DFT results

According to r2SCAN meta-GGA, BiRh3 (Pm-3m) has a CIE 1976 lightness of 88, a redness (a*) of -5, a CIE b* of 1 and a C* value in CIELAB color space of 5.
According to r2SCAN meta-GGA, AlNb2Ru3 (Cmmm) has a CIE 1976 lightness of 79, a redness (a*) of -3, a CIE b* of -3 and a C* value in CIELAB color space of 4.
At the r2SCAN meta-GGA level, Fe3W4 (P6/mmm) shows a CIE 1976 lightness of 82, a redness (a*) of 2, a CIE b* of 1 and a C* value in CIELAB color space of 2.
According to r2SCAN meta-GGA, Ni6Cu5Sb (P2/m) has a CIE 1976 lightness of 81, a redness (a*) of 1, a CIE b* of 5 and a C* value in CIELAB color space of 5.